First-principles data

r²SCAN+rVV10 gives TlDyP₂Se₆(102̄) surface (#4) a specific surface energy of 0.39 J m-2. r²SCAN predicts that Rh₇Pd intermetallic (#225) has an electric field gradient (EFG) Vzz at palladium nuclei of 0.00 ×10²¹ V/m². In the lab, NaH (Fm-3m) shows a = 4.879 Å (fcc). r²SCAN gives the sodium hydride NaH (#225) a cell length a of 4.782 Å. HSE predicts that BaBi(SeO3)2Cl (Cmc21) has a high-frequency dielectric constant of 3.83, a refr. index of 1.96, a n_max − n_min of 0.123, a normal-incidence reflectance below the band gap of 0.105 and an electronic polarizability αe of 21.4 Å³ per formula unit. r²SCAN+rVV10 gives the thallium copper ruthenium chloride TlCu₂RuCl₈ (#2) a size of the spin moment per copper atom with spin-orbit interaction included of 0.34 μ_B and a size of the spin moment per ruthenium atom with spin-orbit interaction included of 1.19 μ_B. HSE predicts that NaCoH2BP2O9 (P21/c) has a highest Co on-site moment magnitude within atom-centered spheres of 2.63 μ_B. HSE06+D3(BJ) predicts that a 2D form of SnAsSe₃ (2L, θ = 180°, Se atop Se) has a vacuum work function of 5.18 eV. r²SCANh predicts that the magnesium zinc oxide Mg₄ZnO₅ (#166) has a computed minimum vertical band gap of 5.163 eV.